According to r²SCAN+rVV10, Ba12Pt5Ag (C2/m) has an elastic constant (C44) of 3.6 GPa, an elastic constant (C55) of 3.8 GPa, an elastic constant (C66) of 10.3 GPa, an elastic constant (C15) of 1.8 GPa, an elastic constant (C25) of -1.8 GPa and an elastic constant (C35) of 0.0 GPa.
At the mBJ level, BaSrZnTeO6 (F-43m) (remark: doubtful) shows a hole mass (harmonic mean over directions) of 1.408 m_e.
According to r2SCAN, V2Se3 (P-1) has a mean Bader charge (V) of 1.37 e and a mean Bader charge (Se) of -0.91 e.
According to r2SCAN, cubic strontium fluoride has a Frohlich binding (hole) of 460 meV and a Frohlich binding (electron) of 183 meV.
At the rev-vdW-DF2 level, Ba3ZnGa (Amm2) shows a formation energy of -0.2 eV/atom.
According to r²SCAN with spin–orbit coupling, C24H26N4S2 (P-1) has a valence spin splitting of 0.00 meV, a valence spin splitting coefficient α of 0.00 eV Å, a conduction spin splitting of 0.00 meV and a conduction spin splitting coefficient α of 0.00 eV Å.
At the r²SCAN+rVV10 level, KLiCeBr6 (P-31c) shows a quadrupole coupling size (Li) of 0.0084 MHz, a highest NQR line (Li) of 0.0042 MHz, a field gradient Vzz (Ce) of -0.176 ×10²¹ V/m², a field gradient's asymmetry (Ce) of 0.00, a field gradient Vzz (Br) of 7.82 ×10²¹ V/m² and a field gradient's asymmetry (Br) of 0.59.
According to r²SCAN+rVV10, Ag3Sc3TiTe8 (R-3m) has a plasma frequency of 0.49 eV, a rms Fermi velocity of 2.33 ×10⁵ m/s, a resistivity times mean free path of 559 ×10⁻¹⁶ Ω m², a lowest plasma frequency of 0.29 eV, a highest plasma frequency of 0.57 eV and a resistivity times mean free path along best axis of 455 ×10⁻¹⁶ Ω m².
At the r²SCAN+rVV10 with HSE06 band edges level, Cl incorporated on the S sublattice in Ba3ThSe5S2 (Imm2) shows a unpaired electrons (charge +1) of 0.00, a unpaired electrons (charge 0) of 1 and a unpaired electrons (charge -1) of 0.00.
At the r2SCAN level, ZrV2Ru3 (P4/mmm) shows a states at the Fermi level of 0.77 per eV per atom.
According to r2SCAN, CoGe2 (cobalt digermanide) (Cmce) (uniaxially strained by -1% along [100]) has a longest distance from Co to its first shell of neighbours of 2.505 Å and a mean transverse strain of 0.265 %.
According to r2SCAN, NaLuCd2Te4 (P-3m1) has a volume of 33 Å³/atom.
According to r2SCAN, CaAu2P4 (Fddd) has a computed band gap with spin-orbit coupling of 0.07 eV.
At the r2SCAN level, CaAgF6 (C2/m) shows a volume of 13 Å³/atom.
At the r²SCAN+rVV10 level, Rb6Zn4Sn5S17 (I-4m2) shows an electrons per atom (filled shells, Sn 5p) of 2.0, an electrons per atom (filled shells, S 3p) of 4.9 and a band centre from the valence band top (filled shells, S 3p) of -1.69 eV.
At the r²SCAN+rVV10 level, La3SnN (P63/mmc) shows an interband ε2 (0.5 eV) of 39, an interband ε2 (0.75 eV) of 29, an interband ε2 (1 eV) of 19, an interband ε2 (1.25 eV) of 17, an interband ε2 (1.5 eV) of 16 and an interband ε2 (2 eV) of 11.